{"formula": "Pd3Pt4", "sg": "Immm", "xc": "r2SCAN", "unit cell volume (Z = 2) [Å³]": 212.0}